[r2SCAN+rVV10] C19H16N2O in P-1, No. 2: energy above the convex hull = 200 meV per atom, E_coh per atom = 5.20 eV per atom, ρ_calc = 1.36 g/cm^3
[r²SCAN] TbBS3 in Pna2_1, No. 33 (remark: 4f levels left out): energy above the convex hull = 15 meV per atom, ρ_calc = 4.58 g/cm^3
[r²SCAN] Fr2HfTe3O12 in R-3m, No. 166: energy above the convex hull = 0.0 meV per atom, ρ_calc = 7.16 g/cm^3, formation energy E_f calculated with spin–orbit coupling (SOC) = -1.764 eV per atom
[r2SCAN+rVV10] C7H6N2S in P2_1/m, No. 11: energy above the convex hull = 147 meV per atom, E_coh per atom = 5.09 eV per atom, ρ_calc = 1.52 g/cm^3